At the DFT-r2SCAN level, Sc5In2Bi (I4/mcm) shows a states at the Fermi level per eV per atom of its element (Sc 3d) of 0.91, a states at the Fermi level per eV per atom of its element (In 5s) of 0.011, a states at the Fermi level per eV per atom of its element (In 5p) of 0.19, a states at the Fermi level per eV per atom of its element (Bi 6s) of 0.014 and a states at the Fermi level per eV per atom of its element (Bi 6p) of 0.047.
At the DFT-r2SCAN level, Co3Ga (P63/mmc, hexagonal) shows a states at the Fermi level per eV per atom of its element (Co 3d) of 1.41, a states at the Fermi level per eV per atom of its element (Ga 4s) of 0.045 and a states at the Fermi level per eV per atom of its element (Ga 4p) of 0.24.
At the r²SCAN+rVV10 level, Ba3Sn2Sb4 (C2/m, monoclinic) shows a states at the Fermi level per eV per atom of its element (Ba 5d) of 0.13, a states at the Fermi level per eV per atom of its element (Sn 5s) of 0.096, a states at the Fermi level per eV per atom of its element (Sn 5p) of 0.13, a states at the Fermi level per eV per atom of its element (Sb 5s) of 0.011 and a states at the Fermi level per eV per atom of its element (Sb 5p) of 0.23.
At the DFT-r2SCAN level, Y5Al3C4 (P4/mbm) shows a states at the Fermi level per eV per atom of its element (Y 4d) of 0.55, a states at the Fermi level per eV per atom of its element (Al 3p) of 0.24 and a states at the Fermi level per eV per atom of its element (C 2p) of 0.12.
At the DFT-r2SCAN level, LaRhTe (P63/mmc, hexagonal) shows a states at the Fermi level per eV per atom of its element (La 5d) of 0.43, a states at the Fermi level per eV per atom of its element (La 4f) of 0.047, a states at the Fermi level per eV per atom of its element (Rh 4d) of 0.14, a states at the Fermi level per eV per atom of its element (Te 5s) of 0.003 and a states at the Fermi level per eV per atom of its element (Te 5p) of 0.073.
At the DFT-r2SCAN level, Cu2ZnIn (P4/mmm, tetragonal) shows a states at the Fermi level per eV per atom of its element (Cu 3d) of 0.044, a states at the Fermi level per eV per atom of its element (Zn 3d) of 0.005, a states at the Fermi level per eV per atom of its element (In 5s) of 0.064 and a states at the Fermi level per eV per atom of its element (In 5p) of 0.23.
According to DFT-r2SCAN, ScMg3Cu8 (P3m1, trigonal) has a states at the Fermi level per eV per atom of its element (Sc 3d) of 1.47 and a states at the Fermi level per eV per atom of its element (Cu 3d) of 0.13.
According to r²SCAN+rVV10, Ba3LaS4 (P2/c, monoclinic) has a states at the Fermi level per eV per atom of its element (Ba 5d) of 0.45, a states at the Fermi level per eV per atom of its element (La 5d) of 0.69, a states at the Fermi level per eV per atom of its element (La 4f) of 0.10 and a states at the Fermi level per eV per atom of its element (S 3p) of 0.034.